Computed values

Formula; Symmetry; Theory; Result
Ba2Ca2BiSbS; I4mm, #107; r²SCAN+rVV10; "gap slope with pressure -48.2 meV/GPa; calculated gap slope with log volume 1.82 eV; calculated least direct gap slope with log volume 1.82 eV; hydrostatic bulk modulus 37.7 GPa"
La2BiRhO6; P21/c, #14; r2SCAN; "gap slope with pressure 3.1 meV/GPa; calculated gap slope with log volume -0.48 eV; calculated least direct gap slope with log volume -0.51 eV; hydrostatic bulk modulus 157 GPa"
Cs3Fe2F9; P63/mmc; r²SCAN+U; "gap slope with pressure -11.3 meV/GPa; calculated gap slope with log volume 0.27 eV; calculated least direct gap slope with log volume 0.27 eV; log moment slope with log volume 0.00; hydrostatic bulk modulus 24.0 GPa"
In2Te3; Imm2, #44; r²SCAN+rVV10; "gap slope with pressure 44.6 meV/GPa; calculated gap slope with log volume -1.10 eV; calculated least direct gap slope with log volume -0.75 eV; hydrostatic bulk modulus 24.7 GPa"